First-principles data

Formula, Symmetry, Functional, Result
CrInZnSe4, "Imma, #74", DFT-r2SCAN, occupied Cr 3d band center relative to the valence band maximum -2.04 eV; Se 4p orbital occupancy per atom 4.7; occupied Se 4p band center relative to the valence band maximum -2.47 eV
Tl2IBr, P4/mmm, r2SCAN+rVV10, occupied Br 4p band center relative to the valence band maximum -2.07 eV
CdTlCsBr4, "P21/m, #11", r2SCAN+rVV10, occupied Cd 4d band center relative to the valence band maximum -7.33 eV; Br 4p orbital occupancy per atom 5.6; occupied Br 4p band center relative to the valence band maximum -1.32 eV
CeRb2I6, "P21/c, #14", r2SCAN+rVV10, occupied I 5p band center relative to the valence band maximum -1.01 eV
Cu2BeSnSe4, I-4, DFT-r2SCAN, occupied Se 4p band center relative to the valence band maximum -3.80 eV
Li2CdGeBr6, R3, r2SCAN+rVV10, occupied Br 4p band center relative to the valence band maximum -2.06 eV
PaMnNaSe4, "Imma, #74", r2SCAN+rVV10, occupied Se 4p band center relative to the valence band maximum -2.40 eV
ScZnAgCl6, "P-31c, #163", DFT-r2SCAN, occupied Cl 3p band center relative to the valence band maximum -2.46 eV